Simulation summary

* α-tellurium monoiodide: PBE+D3(BJ) conventional cell volume (16 atoms) 600.5 Å³
* SrCuScS3 (Cmcm): HSE06 hybrid DFT conventional cell volume 482.2 Å³, number of formula units Z 4, volume per atom 20.09 Å³
* Ca<sub>2</sub>In (Pnma, No. 62): PET-OMat-S (machine-learned potential) conventional cell volume 390.2 Å³, number of formula units Z 4
* NaCu<sub>2</sub>VSe<sub>4</sub> (P-42m, No. 111): GGA-PBEsol conventional cell volume 215.1 Å³, number of formula units Z 1
* Ca<sub>3</sub>Sc<sub>2</sub>O<sub>7</sub> (I4/mmm, No. 139): GGA-PBEsol conventional cell volume 320.3 Å³, number of formula units Z 2
* MnPa<sub>2</sub>O<sub>6</sub> (Immm, No. 71): r²SCAN+rVV10 conventional cell volume (18 atoms) 223.7 Å³
* CoPd2Pt2 (I4/mmm): r2SCAN meta-GGA conventional cell volume 143.7 Å³, number of formula units Z 2
* Ca<sub>2</sub>LaSiP (P4mm, No. 99): SevenNet-0 (machine-learned potential) conventional cell volume 163.4 Å³, number of atoms in the cell 5
* SrCu3SbO5 (P-1): r2SCAN meta-GGA conventional cell volume 571.2 Å³, number of formula units Z 4
* ZrTi<sub>2</sub>N (Cmmm, No. 65): GGA-PBEsol conventional cell volume 117.8 Å³, number of formula units Z 2, volume per atom 14.72 Å³
* SiGeO<sub>4</sub> (P-42<sub>1</sub>m, No. 113): GGA-PBE conventional cell volume 106.4 Å³, number of atoms in the cell 12
* Ga<sub>2</sub>NAs (R3m, No. 160): GGA-PBEsol conventional cell volume (hexagonal axes) 200.0 Å³, number of atoms in the cell 12